| Compound | Space group | System | Method | Remark | Result |
|---|---|---|---|---|---|
| ScSiBi4 | P-3 | - | r2SCAN+rVV10 | - | formation energy -0.17 eV/atom |
| tetragonal zirconium hafnium copper nitride (ZrHf₂CuN) | P4/mmm | - | PET-OMAD-S (machine-learned potential) | - | formation energy -0.74 eV/atom |
| tetragonal ScRuSn₂ intermetallic | I4/mmm | - | DFT (r2SCAN) | - | unscreened plasma energy of free electrons 4.98 eV; least unscreened plasma energy over polarisations 4.87 eV; lowest plasmon 14.74 eV; plasmonic quality −ε1/ε2 at 633 nm 0.17; sunlight absorbed by an opaque piece 35 %; daylight through a 10 nm film 18 % |
| rhombohedral Sc₂OSeF₂ | R-3m | - | evGW@r2SCAN | - | calculated band gap 3.98 eV |
| alpha-Tb₂S₃ | - | absolute temperature 600 K | DFT (r2SCAN) | - | lattice thermal conductivity (a) 1.1 W/(m K); lattice thermal conductivity (b) 2.0 W/(m K); lattice thermal conductivity (c) 0.98 W/(m K) |
| orthorhombic AgTe₂Se₃ | Immm | - | r2SCAN+rVV10 | - | field gradient Vzz (Ag) 1.89 ×10²¹ V/m²; field gradient's asymmetry (Ag) 0.55; field gradient Vzz (Te) 24.9 ×10²¹ V/m²; field gradient's asymmetry (Te) 0.27 |
| ZnHgSeTe | Pmm2 | - | DFT (PBEsol) | - | volume 28.3 Å³/atom |
| trigonal strontium calcium silver antimonide (SrCaAg₂Sb₂) | P-3m1 | - | r2SCAN+rVV10 | - | shear modulus 31.5 GPa; Young's modulus 78.6 GPa; Poisson ratio 0.25; density 6.12 g/cm³; hydrostatic bulk modulus 46.8 GPa; universal anisotropy index 0.68 |
| monoclinic calcium titanium fluoride (CaTi₂F₁₀) | C2 | - | DFT (r2SCAN) | - | electron Frohlich coupling 26.3; hole Frohlich coupling 20.0; mean longitudinal polar phonon 45 meV |
| ScTaRu2 | Fm-3m | - | DFT (r2SCAN) | - | states at Fermi level with spin-orbit coupling 0.10 per eV per atom; cohesive energy with spin-orbit coupling 6.62 eV/atom |
| tetragonal magnesium gallium telluride (MgGa₂Te₄) | I-4 | absolute temperature 600 K | r2SCAN+rVV10 | - | median free path (heat carriers) 38 nm; median speed (heat carriers) 1.7 km/s; median lifetime (heat carriers) 19 ps |
| rhombohedral sodium copper telluride (NaCu₃Te₂) | R-3m | conduction electrons | r2SCAN with spin–orbit coupling | The undoped crystal's own electrons and holes change the coefficient by 10 μV/K or more up to 10¹⁸ per cm³ at 600 K and up to 10¹⁹ at 900 K, and the second set's often at heavier doping and lower temperature too. Those values hang on the gap, and on giving electrons and holes the same relaxation time. r2SCAN usually makes a gap too narrow. HSE06 gives these bands a gap of 0.79 eV | highest power factor over relaxation time (with a coefficient of at least 100 microvolt per K, 300 K) 1.2 ×10¹⁰ W/(m K² s); highest power factor over relaxation time (with a coefficient of at least 100 microvolt per K, 600 K) 36 ×10¹⁰ W/(m K² s) |
| brownmillerite Sr2In2O5 | Ima2 | electrons | HSE06 with spin–orbit coupling | - | highest power factor over relaxation time (300 K) 2.4 ×10¹⁰ W/(m K² s); highest power factor over relaxation time (600 K) 6.5 ×10¹⁰ W/(m K² s); highest power factor over relaxation time (900 K) 12 ×10¹⁰ W/(m K² s) |
| amorphous Ta73Ti17Si10 oxide | - | - | r2SCAN+rVV10 | a learned potential made the glass | mean Born charge (O) -2.46 e; mean Born charge (Si) 4.10 e; mean Born charge (Ta) 6.26 e; mean Born charge (Ti) 4.89 e |
| cubic Ce₃Sn intermetallic | Pm-3m | - | DFT (r2SCAN) | - | states at the Fermi level 1.44 per eV per atom |
| SrZrF6 | Cmme | interstitial H, in the growth that favours it most | r2SCAN with HSE06 band edges | - | formation energy with Fermi level at valence band top (charge +1) -3.60 eV; formation energy with Fermi level at valence band top (charge 0) 3.31 eV; formation energy with Fermi level at valence band top (charge -1) 8.73 eV |